Computed values

We ran MACE-MPA-0 (machine-learned potential) on Cs3RbSn4Bi4 [#8] and found that its cell volume is 1039 Å³ and its number of formula units Z is 2.
When NaPdTl2 [#225] is calculated with DFT (r2SCAN), the cell volume (16 atoms) is 340.6 Å³.
When BeZn2Se2Te [#156] is calculated with SevenNet-l3i5 (machine-learned potential), the cell volume is 281.5 Å³ and the number of formula units Z is 2.
We ran WC on NbNiSi [Pnma] and found that its cell volume is 159.8 Å³, its number of atoms in the cell is 12 and its volume per atom is 13.32 Å³.